| crystal | symmetry | functional | remark | result |
|---|---|---|---|---|
| Al5As4Sb | Imm2, no. 44 | r²SCAN | - | unit cell volume 481.8 Å³; number of formula units Z 2 |
| LiCoBa2N | P4/mmm, no. 123 | BEEF-vdW | - | unit cell volume (Z = 1) 123.6 Å³; volume per atom 24.73 Å³ |
| lithium iron(II) phosphate | Pnma, no. 62 | PBE+D3 | D3 may have made this false | unit cell volume (28 atoms) 292.0 Å³ |
| BiSbSTe2 | R3m, no. 160 | PBEsol | - | unit cell volume (hexagonal axes) 426.5 Å³; number of formula units Z 3 |
| vacancy-ordered double perovskite PdCs2I6 | - | MACE-MPA-0 (machine-learned potential) | - | unit cell volume (Z = 4) 1606 Å³ |
| AuCu3-type Tl3U | - | PBEsol | - | unit cell volume (Z = 1) 100.8 Å³ |
| Ga2Cr3V3 | R32, no. 155 | r²SCAN | - | unit cell volume (hexagonal axes) 334.3 Å³; number of atoms in the cell 24 |
| NpBa4S6 | R-3c, no. 167 | r2SCAN+rVV10 | - | unit cell volume (hexagonal axes, Z = 6) 1952 Å³ |
| B2 TiNi | Pm-3m, no. 221 | r2SCAN-L | - | unit cell volume 26.91 Å³; number of atoms in the cell 2 |
| Ni2Mn2SiAs | P-6, no. 174 | r²SCAN | - | unit cell volume 231.1 Å³; number of formula units Z 3; volume per atom 12.84 Å³ |
| InY2 | P63/mmc, no. 194 | GAM | - | unit cell volume 175.3 Å³; number of formula units Z 2 |
| LiGd2FeO6 | P21/c | PBE | - | unit cell volume (Z = 2) 221.6 Å³; volume per atom 11.08 Å³ |